Computed values

DD-RSH-CAM predicts that an oxygen-site vacancy (VO) in LaTaO4 in #36 (Wyckoff position 4a (0, 0.09, 0.58)) (remark: further charges may be stable; The perfect crystal gains by a distortion that a defect or a carrier set off in the larger supercell, so it is probably unstable at 0 K, and these numbers are for the undistorted form) has a PL band width W(300 K) for hole capture by the +1 state of 0.69 eV.
DD-RSH-CAM predicts that a silicon substitutional on oxygen (SiO) in rutile TiO2 has a PL band width W(300 K) for hole capture by the +3 state of 0.72 eV.
r2SCAN with HSE06 band edges predicts that a cadmium-site vacancy (VCd) in ordered Cd0.75Zn0.25S in #215 (remark: further charges may be stable) has a FWHM at room temperature of the luminescence from electron capture by a centre of charge -1 of 0.40 eV.
r2SCAN with HSE06 band edges predicts that O vacancy in CaMgSi2O6 in C2/c (site 8f at 0.13 0.1 0.69) (remark: further charges may be stable) has a PL band width W(300 K) for hole capture by the 0 state of 0.89 eV.
r2SCAN with HSE06 band edges predicts that an iron substitutional on zinc (FeZn) in Zn2TaN3 in #36 has a PL band width W(300 K) for hole capture by the 0 state of 0.43 eV.
r2SCAN with HSE06 band edges gives Li on Ca's site in CaTiTeO6 in P312 a FWHM at room temperature of the luminescence from electron capture by a centre of charge 0 of 0.73 eV.
r2SCAN with HSE06 band edges gives C on O's site in Nb2P4O15 in P21 (site 2a at 0.48 0.77 0.72) (remark: further charges may be stable) a FWHM at room temperature of the luminescence from electron capture by a centre of charge +2 of 0.79 eV.